Zr₂GaSbTe₂ in No. 115 was studied in DFT (r2SCAN), where its density equals 7.50 g/cm³, its energy above competing phases equals -18 meV/atom, its cohesive energy equals 4.43 eV/atom and its states at Fermi level equals 0.13 per eV per atom.
Within r²SCAN+rVV10, BaTeF₆ in No. 2 is found to have a density of 5.41 g/cm³ and a cohesive energy of 4.31 eV/atom.
Measurements on BaSnP2O8 (C2/m) find a density of 4.369 g/cm³ (single crystal, 298 K, X-ray density, single-crystal X-ray diffraction). BaSnP₂O₈ in No. 12 was studied in r²SCAN+rVV10, where its density equals 4.44 g/cm³, its energy above competing phases equals -32 meV/atom and its cohesive energy equals 5.61 eV/atom.
Within DFT (r2SCAN), GdAl23GeSi5O48 in Pm is found to have a density of 3.88 g/cm³, an energy above competing phases of 76 meV/atom and a cohesive energy of 6.35 eV/atom.